r2SCAN+rVV10 with HSE06 band edges gives P-6m2 WN(10-10) on Pbam PbZrO3(001) (remark: this method failed a lab check: a barrier's change between two metals on one substrate) an electron injection barrier of 0.450 eV and a hole injection barrier of 3.08 eV. r²SCAN gives the (001) CuNi<sub>2</sub>Ca<sub>4</sub>C<sub>5</sub> surface [C2/m, No. 12] (spin-paired calculation) an E<sub>vac</sub> − E<sub>F</sub> of 1.65 eV. GGA-PBEsol gives VHfC [Pmn2<sub>1</sub>, No. 31] a calculated VBM–CBM gap of 0.00 eV. PET-OMAD-S (machine-learned potential) gives NiRbO<sub>6</sub>I [P312, No. 149] a bulk elastic modulus of 56 GPa. r2SCAN+U gives CoBa<sub>2</sub>B<sub>6</sub>O<sub>12</sub> [R-3, No. 148] an rms vibrational amplitude of oxygen in the c direction at 298 K of 0.139 angstrom and an O RMS displacement ⊥ c at 298 K of 0.082 angstrom. r2SCAN+U gives CoAsO<sub>4</sub> [Imma, No. 74] a formation energy relative to the convex hull of 86 meV/atom and a theoretical density of 5.26 g/cm³. r2SCAN with HSE06 band edges predicts that Mn<sub>Mg</sub> in olivine-type Mg<sub>2</sub>GeSe<sub>4</sub> (on the 4a site, fractional coordinates 0, 0, 0) has a full width at half maximum of the emission band at 300 K for electron capture at charge +1 of 0.35 eV. r2SCAN+rVV10 predicts that GdCsSe<sub>4</sub> [P4/nbm, No. 125] has a m<sub>e</sub>* of 0.54 mₑ. r2SCAN+rVV10 predicts that KInSiS4 [Cmcm] has a density of states effective mass for electrons of 0.44 mₑ, a N<sub>C</sub> (300 K) of 7.3e+18 per cm³, an energy separation to the next conduction band of 0.54 eV, a hole effective mass m<sub>h</sub>* of 1.7 mₑ, a m*<sub>DOS</sub>,h of 5.4 mₑ and an effective density of states in the valence band at 300 K of 3.2e+20 per cm³. HSE gives La<sub>4</sub>Mg<sub>4</sub>N<sub>4</sub>SO<sub>3</sub> [Cm, No. 8] ((001) plane strained biaxially by +4.5%) a calculated VBM–CBM gap of 1.64 eV. r²SCAN predicts that Rh<sub>3</sub>W [P6<sub>3</sub>/mmc, No. 194] has a number of 5d electrons per tungsten atom in filled states of 4.7, an occupied W 5d band center relative to the Fermi level of -3.57 eV, a number of 4d electrons per rhodium atom in filled states of 8.2 and an occupied Rh 4d band center relative to the Fermi level of -3.45 eV. GW (G0W0@r2SCAN) gives CuDyS<sub>2</sub> [Pnma, No. 62] a QP weight at the VBM of 0.72 and a CBM quasiparticle weight Z of 0.78. HSE gives CoSbSe [P213] (carriers: both) a minimum vertical separation between the two highest valence bands near the VBM (HSE06) of 0.46 eV and a HSE06 max(m<sub>e</sub>*, m<sub>h</sub>*) over all directions of 1.83 mₑ. r2SCAN+rVV10 predicts that Zn2InOF5 [Pmn21] has a ΔE<sub>f</sub> of -2.48 eV per atom. r²SCAN predicts that BiSrO<sub>2</sub>Cl [Cmcm, No. 63] has a principal EFG component V<sub>zz</sub> at the Sr site of 3.82 ×10²¹ V/m², a (V<sub>xx</sub> − V<sub>yy</sub>)/V<sub>zz</sub> at the Sr site of 0.33, a Sr NQCC (absolute value) of 28.2 MHz, a highest nuclear quadrupole resonance frequency of strontium of 4.65 MHz, a principal EFG component V<sub>zz</sub> at the Bi site of -42.5 ×10²¹ V/m² and a (V<sub>xx</sub> − V<sub>yy</sub>)/V<sub>zz</sub> at the Bi site of 0.30. r²SCAN gives ZnRh<sub>6</sub>Fe [P4/mmm, No. 123] (remark: metallic, and in good metals electrons carry most of the heat) a Pugh's ratio B/G of 2.54, a longitudinal wave velocity of 5.65 km s⁻¹, a S-wave velocity V<sub>S</sub> of 2.87 km s⁻¹, a mean sound speed of 3.22 km s⁻¹, a characteristic Debye temperature Θ of 402 K and a κ<sub>ph</sub>,min of 1.1 W/(m·K). r²SCAN predicts that Pa<sub>2</sub>BaLi<sub>2</sub>O<sub>7</sub> [I4/mmm, No. 139] has a calculated VBM–CBM gap of 3.50 eV. r²SCAN gives Ta<sub>3</sub>C [R-3m, No. 166] a bulk elastic modulus of 243 GPa. GW (G0W0@r2SCAN) predicts that hexagonal La<sub>2</sub>O<sub>3</sub> [P-3m1, No. 164] (shear strain of +1.2% between the [0001] and [11-20] directions) has a calculated min. direct gap of 5.843 eV. Measurements on La2O3 (C-form, Ia-3) find an optical gap of 5.6 eV (film, onset of strong absorption, UV absorption edge). r²SCAN predicts that half-Heusler IrNbGe has a highest linear electro-optical (Pockels) coefficient of 1.98 pm/V, a maximum n³r of 163 pm/V, a largest n³r divided by the dielectric constant along the field of 5.83 pm/V and a RI of 4.351. MACE-MPA-0 (machine-learned potential) predicts that FeY<sub>2</sub>BiO<sub>6</sub> [R3, No. 146] (remark: not the ground state) has an average volume per atom of 14.4 A^3/atom. r²SCAN predicts that TiP [P63/mmc] has a λ<sub>dip</sub> (reflectance) of 660 nm and a reflectance at the dip of 42 %. r²SCAN predicts that In<sub>2</sub>Cu<sub>2</sub>TeS<sub>3</sub> [C2, No. 5] has a dE_g/dP of 39.8 meV/GPa, a calculated V(dE_g/dV) of -2.62 eV, a calculated volume deformation potential of the minimum direct band gap of -2.62 eV and a B of 65.7 GPa. HSE06+D3 predicts that an atomically thin sheet of triclinic Re2STe3 [P-1] (2-layer slab) has a calculated min. direct gap of 1.640 eV and a hole conductivity effective mass (directional harmonic mean) of 1.102 mₑ.